DFT-r2SCAN gives RbHfAsSe in R3m a unit cell volume (hexagonal axes, 12 atoms) of 327.0 Å³.
r²SCAN+rVV10 gives AuBiCl$_{6}$K$_{2}$ in P1, triclinic a unit cell volume (10 atoms) of 300.6 Å³.